Simulation summary

K$_4$MgFe$_3$F$_{12}$ (Cmmm) by r2SCAN (remark: another spin order may be lower) => magnetic moment 12.0 μB per formula unit
manganese sulphate (MnSO$_4$) (Cmcm) by LAK (remark: in its own antiferromagnetic order) => magnetic moment 0.00 μB per formula unit
LaVO4 (P21/c) by r2SCAN => magnetic moment 0.00 μB per formula unit
Ca2PbH2 (I4/mmm) by r2SCAN => magnetic moment 0.00 μB per formula unit
BiB$_2$Se$_4$ (P4/nnc) by r2SCAN+rVV10 => magnetic moment 0.00 μB per formula unit
YMn2O5 (Pbam) by HSE06 => magnetic moment 0.00 μB per formula unit
Co3Ga (Fm-3m) by optB86b-vdW (remark: doubtful: the run may have ended in a false, metastable or unconverged electronic or spin state) => magnetic moment 0.24 μB per formula unit
carbon dioxide (CO$_2$) (P2$_1$) by optB86b-vdW => magnetic moment 0.00 μB per formula unit
GaGeH$_3$CO$_3$ (R$\bar{3}$) by r2SCAN+D4 => magnetic moment 0.00 μB per formula unit
Li$_2$AuF$_5$ (P$\bar{1}$) by r2SCAN => magnetic moment 0.00 μB per formula unit
Co$_4$Ga$_3$Pb (P4/mmm) by OFR2 (remark: another spin order may be lower) => magnetic moment 0.75 μB per formula unit
Nb$_4$GaGeC$_2$ (P$\bar{6}$m2) by r2SCAN => magnetic moment 0.00 μB per formula unit